Computed values

Crystal, Symmetry, Theory, Remark, Result
Ag3(O2)F2, C2/m, r²SCAN, -, magnetic moment per formula unit 1.00 μB
MnV4S8, C2/m, r²SCAN, -, total magnetic moment 0.00 μB per formula unit
La4Co5Ru, P-1, r²SCAN, -, magnetic moment 0.00 μB/formula unit
MnPt2Sb, Fm-3m, r²SCAN, another spin order may be lower, magnetic moment 4.60 μB/formula unit
NaVCl3, C2/c, r2SCAN+U, -, total magnetic moment per formula unit 0.00 μB
alpha-magnesium antimonide, -, r2SCAN+rVV10, -, total magnetic moment 0.00 μB/formula unit
MnScSb2, P-3m1, SCAN, -, total magnetic moment per formula unit 4.02 μ_B
La5CuBi3, P6_3/mcm, r2SCAN+rVV10, -, net moment 2.53 μB/formula unit
Si(CN2)2 (silicon dicarbodiimide), P-4n2, rev-vdW-DF2, -, total magnetic moment per formula unit 0.00 μ_B
ZrMo2IrSi4, Pm, DFT-LDA, -, net moment per formula unit 0.40 μB
VMnP, P4/nmm, GGA-PBEsol, other calculations of this phase find no net moment, net moment 1.03 μB/formula unit
InAsO3, R3m, r²SCAN, -, net moment 0.00 μB/formula unit